Calculated properties

SnSiO₄ in P312, biaxial ε∥ = +1.5%, (0001) plane by DFT-r2SCAN -> strain normal to the (0001) plane -0.887 %